DFT results

potassium sodium indium bromide KNaIn₂Br₆ (No. 146) by r2SCAN+rVV10 -> cell volume per atom 33.5 Å^3/atom
Cs₃RbOBr₂ (No. 71) by MACE-MPA-0 (machine-learned potential) -> cell volume per atom 42.4 Å^3/atom
Ti2Ta2Ir (I4/mmm) by r2SCAN -> cell volume per atom 16.4 Å^3/atom
cesium iron oxide Cs₁₃Fe₁₇O₃₂ (No. 82) by r2SCAN+U -> cell volume per atom 18.0 Å^3/atom
Ca3GeSi2O9 (P-1) by r2SCAN -> cell volume per atom 13.6 Å^3/atom
chromium boride Cr₅B₂ (No. 140) by r2SCAN -> cell volume per atom 10.1 Å^3/atom
intermetallic Y₃Ni₂Sn₄ (No. 12) by r2SCAN -> cell volume per atom 22.6 Å^3/atom
calcium yttrium selenide Ca₂Y₃Se₆ (No. 12) by r2SCAN+rVV10 -> cell volume per atom 26.5 Å^3/atom